crystal  symmetry  case  method  remark  result
cubic indium(III) nitride  -  holes  r2SCAN+SOC  The undoped crystal's own electrons and holes change the coefficient by 10 μV/K or more up to 10²⁰ per cm³ at 300 K, up to 10²⁰ at 600 K and up to 10²⁰ at 900 K, and the second set's often at heavier doping and lower temperature too. Those values, of which some even have their sign reversed, hang on the gap, and on giving electrons and holes the same relaxation time. r2SCAN can close a real gap. HSE06 gives these bands a gap of 0.48 eV  Seebeck coefficient (1e+18 cm⁻³ doping, 300 K) -37 uV/K; Seebeck coefficient (1e+19 cm⁻³ doping, 300 K) 131 uV/K; Seebeck coefficient (1e+20 cm⁻³ doping, 300 K) 221 uV/K; Seebeck coefficient (1e+21 cm⁻³ doping, 300 K) 79 uV/K
tetragonal ordered AlAs$_{0.75}$Sb$_{0.25}$  P$\bar{4}$m2, #115  -  GGA-PBEsol  -  conduction-band effective mass 0.20 mₑ